First-principles data

monoclinic Ba₂ZnGa (P2₁/m), N interstitial by r²SCAN → single-atom nitrogen binding energy in the host 0.90 eV, change in cell volume induced by one extra nitrogen atom 10.7 Å3, change in total magnetic moment of the cell on adding one N atom -5.05 Bohr magnetons